Simulation summary

formula; symmetry; method; result; experiment
KICl4; I4/mcm; r2SCAN+rVV10; "energy above hull 0.0 meV/atom; cohesive energy 2.32 eV/atom; density 2.78 g/cm³; formation energy with spin-orbit coupling -1.056 eV/atom"; KICl4 (monoclinic, H0_10, P21/c): formation enthalpy = -0.985 eV/atom (298 K)
monoclinic C9H17NO3; P21, No. 4; r2SCAN+rVV10; "energy above hull 79 meV/atom; cohesive energy 4.46 eV/atom; density 1.29 g/cm³"; -
monoclinic Ni3Sn(PO4)4; Pm, No. 6; DFT-r2SCAN; "energy above hull 72 meV/atom; cohesive energy 5.06 eV/atom; density 4.27 g/cm³; formation energy with spin-orbit coupling -1.887 eV/atom"; -
monoclinic CuCdCl4; C2/c, No. 15; r2SCAN+U+rVV10; "energy above hull 25 meV/atom; density 3.87 g/cm³"; -
triclinic C30H39N3O7; P1, No. 1; r2SCAN+rVV10; "energy above hull 157 meV/atom; cohesive energy 4.76 eV/atom; density 1.33 g/cm³"; -
monoclinic Ca3La2Sn4; P21/c, No. 14; DFT-r2SCAN; "energy above hull 0.0 meV/atom; cohesive energy 3.91 eV/atom; density 5.14 g/cm³; formation energy with spin-orbit coupling -0.895 eV/atom"; -
orthorhombic La4NiO8; Cmmm, No. 65; r2SCAN+U; "energy above hull 81 meV/atom; density 6.87 g/cm³"; -
C2H6Se2; Fdd2; r2SCAN+rVV10; "energy above hull 94 meV/atom; cohesive energy 3.58 eV/atom; density 2.55 g/cm³"; -
monoclinic Cs2NaPO4; P21/m, No. 11; DFT-r2SCAN; "energy above hull 0.0 meV/atom; cohesive energy 4.53 eV/atom; density 4.41 g/cm³"; -
rhombohedral YCr(BO3)2; R-3, No. 148; r2SCAN+U; "energy above hull 14 meV/atom; density 4.21 g/cm³"; -
cubic Fr2WBr6; Fm-3m, No. 225; r2SCAN+U+rVV10; "energy above hull 0.0 meV/atom; density 5.85 g/cm³"; -
monoclinic Ag2Al2GeO6; C2/m, No. 12; DFT-r2SCAN; "energy above hull 50 meV/atom; cohesive energy 5.11 eV/atom; density 5.56 g/cm³"; -